First-principles data

With r²SCAN, we obtain for VRhSn (space group F4̄3m) a crystal density of 8.32 g cm⁻³, a formation energy ΔE_cp relative to the most competing phases of 69 meV per atom and a cohesive energy per atom of 4.80 eV/atom.
With r²SCAN, we obtain for AgScSn2S6 (space group C2/m) a crystal density of 4.31 g cm⁻³, a formation energy ΔE_cp relative to the most competing phases of 103 meV per atom, a cohesive energy per atom of 3.89 eV/atom and a density of states at the Fermi energy of 0.04 per eV per atom.
With r2SCAN+rVV10, we obtain for RbAu3S2 (space group P-3m1) a crystal density of 7.77 g cm⁻³, a formation energy ΔE_cp relative to the most competing phases of -2 meV per atom and a cohesive energy per atom of 3.54 eV/atom.
Calculations on TlSc₂AsS₂ (space group P3̄m1) with rev-vdW-DF2 yield a crystal density of 5.41 g cm⁻³ and a formation energy ΔE_cp relative to the most competing phases of 6 meV per atom.
With r²SCAN, we obtain for Ca₈Ni (space group P6̄m2) a crystal density of 1.80 g cm⁻³, a formation energy ΔE_cp relative to the most competing phases of 16 meV per atom, a cohesive energy per atom of 2.37 eV/atom and a density of states at the Fermi energy of 0.90 per eV per atom.
Calculations on Li2AuSn (space group F-43m) with r²SCAN yield a crystal density of 8.05 g cm⁻³, a formation energy ΔE_cp relative to the most competing phases of -56 meV per atom, a cohesive energy per atom of 3.01 eV/atom and a density of states at the Fermi energy of 0.24 per eV per atom.
Calculations on Pb₂HgCl₆ (space group C2/m) (spin polarization neglected) with r²SCAN yield a crystal density of 5.37 g cm⁻³ and a cohesive energy per atom of 2.70 eV/atom.
With r²SCAN, we obtain for Co₆AsP₂ (space group Amm2) a crystal density of 8.10 g cm⁻³, a formation energy ΔE_cp relative to the most competing phases of 121 meV per atom, a cohesive energy per atom of 4.45 eV/atom and a density of states at the Fermi energy of 0.53 per eV per atom.
Calculations on CrSeI (space group P4₂/mmc) with r2SCAN+rVV10 yield a crystal density of 5.49 g cm⁻³ and a cohesive energy per atom of 3.35 eV/atom.
With r²SCAN, we obtain for TlAgF6 (space group P-1) a crystal density of 5.84 g cm⁻³, a formation energy ΔE_cp relative to the most competing phases of 39 meV per atom and a cohesive energy per atom of 2.82 eV/atom.
Calculations on AlV2O4 (space group I41md) with r2SCAN+U yield a crystal density of 4.54 g cm⁻³ and a formation energy ΔE_cp relative to the most competing phases of -52 meV per atom.
With r2SCAN+U, we obtain for tetragonal perovskite PbVO₃ a crystal density of 7.42 g cm⁻³.